formula & theory & remark & result \\
\hline
hexagonal Zr(10-10)/wolframite-type InNbO$_4$(010) stack & r2SCAN+rVV10 with HSE06 band edges & this method failed a lab check: a barrier's change between two metals on one substrate & φ$_{Bn}$ 0.72 eV; φ$_{Bp}$ 4.15 eV \\
orthorhombic PdSi(101)/cubic CaO(100) stack & r2SCAN+rVV10 with HSE06 band edges & this method failed a lab check: a barrier's change between two metals on one substrate & φ$_{Bn}$ 2.62 eV; φ$_{Bp}$ 2.69 eV \\
a-Zr$_{0.6}$Ge$_{0.4}$O$_2$/3C-SiC interface & r2SCAN with hybrid band edges & a learned potential made the glass; this method failed its lab check & conduction-band offset ΔE$_c$ (Zr$_{0.6}$Ge$_{0.4}$O$_2$ relative to 3C-SiC) 1.628 eV; valence-band offset ΔE$_v$ (hole barrier) 2.273 eV \\
ScSi/6H-SiC(000-1) & r2SCAN with HSE06 band edges & this method failed its lab check & φ$_{Bn}$ 1.60 eV; φ$_{Bp}$ 1.31 eV \\
V$_3$Rh/AlGaN$_2$(0001) & r2SCAN with HSE06 band edges & this method failed its lab check & φ$_{Bn}$ 0.79 eV; φ$_{Bp}$ 3.39 eV \\
body-centered cubic Ta(110)/monoclinic ZnAs$_2$(100) stack & r2SCAN+rVV10 with HSE06 band edges & this method failed a lab check: a barrier's change between two metals on one substrate & φ$_{Bn}$ 0.427 eV; φ$_{Bp}$ 0.453 eV \\
HfSn/SiGe(100) & r2SCAN with HSE06 band edges & this method failed its lab check & φ$_{Bn}$ 0.54 eV; φ$_{Bp}$ 0.50 eV \\
VPt3 on Si(111) & r2SCAN with HSE06 band edges & this method failed its lab check & φ$_{Bn}$ 0.70 eV; φ$_{Bp}$ 0.42 eV \\
PtAl$_2$/BP(110) & r2SCAN with HSE06 band edges & this method failed its lab check & φ$_{Bn}$ 1.54 eV; φ$_{Bp}$ 0.41 eV \\
YSi/F-terminated diamond(110) & r2SCAN with HSE06 band edges & this method failed its lab check & φ$_{Bn}$ 2.87 eV; φ$_{Bp}$ 2.42 eV \\
P42/mnm Ti2N(210) on P63mc AlN(0001)A, fit 2 & r2SCAN+rVV10 with HSE06 band edges & this method failed a lab check: a barrier's change between two metals on one substrate & φ$_{Bn}$ 2.41 eV; φ$_{Bp}$ 3.23 eV \\
K(110) on MgO(110) (rock salt structure) & r2SCAN+rVV10 with HSE06 band edges & - & φ$_{Bn}$ 2.57 eV \\